| compound | symmetry | theory | remark | net magnetic moment [μB/formula unit] |
|---|---|---|---|---|
| RuAgBi2O6 | R3 | HSEsol | other calculations of this phase find no net moment | 3.0 |
| Co2Rh4Ni5 | P-1, triclinic | DFT-r2SCAN | another spin order may be lower | 10.86 |
| FeOBr | P2/c | DFT-HSE06 | - | 0.00 |
| CoGaNbS4 | P-4m2, tetragonal | r2SCAN+rVV10 | the magnetic order is undecided | 0.41 |
| BaFeSeO6 | P312 | TASK | another spin order may be lower | 2.00 |
| zinc phosphorus triselenide | C2/m, monoclinic | HSE06+D3 | - | 0.00 |
| BaAl2Te2Se2 | Cccm, orthorhombic | DFT-r2SCAN | - | 0.00 |
| Fr4TlIBr4 | R3m, rhombohedral | r2SCAN+rVV10 | - | 0.00 |
| Na3Ca2UTe6 | C2/m, monoclinic | r2SCAN+rVV10 | - | 0.00 |
| MnCo4Ga5 | P4/mmm | DFT-r2SCAN | other calculations of this phase find no net moment | 4.57 |
| CoPd | R-3m | DFT-r2SCAN | - | 2.16 |
| InFeRh4Al2 | P4/mmm, tetragonal | DFT-r2SCAN | not the ground state | 4.52 |
| CaGaGeH | P3m1, trigonal | r2SCAN+rVV10 | - | 0.00 |
| Ti4N5 | I4/m, tetragonal | DFT-PBE | - | 0.00 |
| calcite CaCO3 | R-3c | optB86b-vdW | - | 0.00 |
| CdMnTe2 | R3m, rhombohedral | DFT-HSE06 | not the ground state | 5.0 |
| LiMnAs | P4/nmm, tetragonal | r2SCAN+rVV10 | - | 0.00 |
| Li2CdZnP2 | P3m1, trigonal | r2SCAN+rVV10 | - | 0.00 |
| chromium vanadate | P2/c, monoclinic | r2SCAN+U | - | 0.00 |
| Eu(CH3ON)2(HCO2)3 | C2, monoclinic | DFT-r2SCAN | - | 6.0 |
| Ca2CrVO6 | P21/c, monoclinic | r2SCAN+U | - | 0.00 |
| CuIn5Te8 | C2, monoclinic | r2SCAN+rVV10 | - | 0.00 |
| CuIBr3 | P-1, triclinic | r2SCAN+rVV10 | - | 0.00 |
| CsCoBr3 | Pm-3m, cubic | HSE12 | not the ground state | 3.0 |